DFT results

Crystal  Space group  Functional  Result
InNi2ScN  P4/mmm  PET-OMat-S (machine-learned potential)  cell volume V 68.84 Å³; number of atoms in the cell 5
TiZrHfCo6Si6  Fmm2  PBEsol  volume of the unit cell 772.2 Å³; number of formula units Z 4; volume per atom 12.87 Å³
Ag2TiS2Te  Cmc21  r²SCAN  volume of the conventional unit cell (Z = 4) 608.5 Å³
Au2AsS2  C2/m  r²SCAN+rVV10  cell volume 457.2 Å³; number of atoms in the cell 20
MgNi8Co3P8O32  P1  r²SCAN+U  volume of the conventional unit cell (Z = 1) 564.2 Å³; volume per atom 10.85 Å³
MoWTe4  P-6m2  PBE+D3(BJ)  unit cell volume 145.2 Å³; number of formula units Z 1
Hf2Zr3N5  R3m  r²SCAN  cell volume (hexagonal axes, 30 atoms) 357.3 Å³
Al2NP  P3m1  PBEsol  volume of the unit cell 119.7 Å³; number of formula units Z 2
Os2RuP12  P-1  PBEsol  unit-cell volume 231.4 Å³; number of atoms in the cell 15
TiH2Se2  C2/m  r²SCAN+rVV10  conventional cell volume (10 atoms) 191.4 Å³; volume per atom 19.14 Å³
Mn3VNb2  P4/mmm  PBEsol  unit-cell volume (6 atoms) 78.49 Å³; volume per atom 13.08 Å³
La3LuAu4O4  I4mm  OFR2  cell volume (24 atoms) 458.2 Å³
In7Sb2  P-31m  HSE12s  cell volume V 242.8 Å³; number of atoms in the cell 9
Ti2FeGe2  P4/mbm  SevenNet-0 (machine-learned potential)  unit cell volume 148.4 Å³; number of formula units Z 2; volume per atom 14.84 Å³
CrKAs  P4/nmm  r²SCAN  unit cell volume (6 atoms) 150.0 Å³
Sr3TiNb2O10  Cmcm  PBEsol  volume of the conventional unit cell 830.7 Å³; number of atoms in the cell 64
NbSnO4  Cm  HSE06  cell volume V (24 atoms) 314.9 Å³
RuW4Ta5  P4/mmm  r²SCAN  conventional cell volume (Z = 1) 165.9 Å³; volume per atom 16.59 Å³
Ag2Te2Se  C2/m  SCAN+rVV10  unit cell volume 255.5 Å³; number of atoms in the cell 10; volume per atom 25.55 Å³
Rb3Pb2NpS6  C2/m  r²SCAN+rVV10  unit cell volume 690.7 Å³; number of formula units Z 2; volume per atom 28.78 Å³
Pd2Se3  R-3m  rev-vdW-DF2  cell volume V (hexagonal axes, Z = 6) 588.6 Å³
MgTaCo4Ga2  P4/mmm  MACE-MPA-0 (machine-learned potential)  cell volume V (8 atoms) 102.7 Å³
Zn4RbAs3  P4/mmm  PBEsol  volume of the unit cell 174.0 Å³; number of formula units Z 1
NbV3O10  Pm  rev-vdW-DF2  conventional cell volume 165.5 Å³; number of formula units Z 1